DFT results

[r2SCAN+U] ScFeO3 [P63cm, No. 185]: mean Fe Bader volume = 8.5 Å³, mean Sc Bader volume = 8.4 Å³, mean O Bader volume = 12.9 Å³
[r2SCAN] ZnAg3F7 [Cm, No. 8]: mean Ag Bader volume = 16.5 Å³, mean Zn Bader volume = 8.8 Å³, mean F Bader volume = 13.0 Å³
[r2SCAN+rVV10] VCuK2Te4 [Fddd, No. 70]: mean K Bader volume = 22.9 Å³, mean Cu Bader volume = 16.2 Å³, mean V Bader volume = 12.4 Å³, mean Te Bader volume = 46.4 Å³
[r2SCAN] CaNi4P2 [P42/mnm]: mean Ca Bader volume = 11.3 Å³, mean Ni Bader volume = 11.5 Å³, mean P Bader volume = 15.8 Å³
[r2SCAN] Mn2SrGe2 [I4/mmm, No. 139]: mean Sr Bader volume = 18.6 Å³, mean Mn Bader volume = 15.5 Å³, mean Ge Bader volume = 25.8 Å³
[r2SCAN] IrMoSi [Pnma, No. 62]: mean Mo Bader volume = 14.0 Å³, mean Ir Bader volume = 19.2 Å³, mean Si Bader volume = 9.3 Å³
[r2SCAN] Ir3FeLa2P4 [P-4m2, No. 115]: mean La Bader volume = 19.3 Å³, mean Fe Bader volume = 12.2 Å³, mean Ir Bader volume = 19.2 Å³, mean P Bader volume = 15.5 Å³
[r2SCAN+rVV10] C18H12ClN2O2Rh [P-1, No. 2]: mean N Bader volume = 11.2 Å³, mean H Bader volume = 6.7 Å³, mean Rh Bader volume = 21.3 Å³, mean C Bader volume = 10.9 Å³, mean O Bader volume = 20.1 Å³, mean Cl Bader volume = 34.8 Å³